Simulation summary

| Formula | Symmetry | System | Method | Result |
|---|---|---|---|---|
| Sr<sub>2</sub>GeO<sub>4</sub> | P2<sub>1</sub>/c | negative charge carriers (e⁻) | r2SCAN + spin-orbit coupling | Seebeck coefficient at 600 K (doping 1e+18 per cm³) -469 μV/K; Seebeck coefficient at 600 K (doping 1e+19 per cm³) -274 μV/K; Seebeck coefficient at 600 K (doping 1e+20 per cm³) -107 μV/K |
| Ba<sub>4</sub>Sn<sub>3</sub>O<sub>10</sub> | I4/mmm | N substituting for O (N<sub>O</sub>), 4c (0, 0.5, 0) | r2SCAN with HSE06 band edges | emission width at 300 K (hole capture at charge -1) 0.56 eV |
| Zr<sub>3</sub>IrAu<sub>2</sub>Al<sub>3</sub> | P-62m | - | r2SCAN meta-GGA | calculated band gap with spin-orbit coupling 0.00 eV |
| V<sub>5</sub>Ru<sub>4</sub>Pt | P4/mmm | lattice fixed to that of V<sub>5</sub>Ru<sub>4</sub>Co | LAK | density of states within about 0.2 eV of the Fermi level 0.893 states/eV per atom; spin polarisation near the Fermi level 59.88 %; largest spin moment on one atom 1.516 μB |
| ScNi<sub>2</sub>Pt | P4/mmm | - | r2SCAN meta-GGA | shear modulus 90.6 GPa; Young's modulus 233 GPa; Poisson ratio 0.28; density 10.9 g/cm³; hydrostatic bulk modulus 179 GPa; universal anisotropy index 0.32 |
| Cu<sub>2</sub>MgGeSe<sub>4</sub>(101) | I-42m | terminated by a half layer of Mg over Se | r2SCAN meta-GGA | tensile surface stress averaged over directions 0.3 N/m |
| Au5Cd8 | I-43m | - | r2SCAN meta-GGA | calculated band gap 0.0 eV |
| ZnInGa<sub>3</sub> | I4mm | - | r2SCAN meta-GGA | elastic constant (C11) 78.7 GPa; elastic constant (C12) 45.8 GPa; elastic constant (C13) 38.7 GPa; elastic constant (C33) 109 GPa; elastic constant (C44) 21.1 GPa; elastic constant (C66) 10.1 GPa |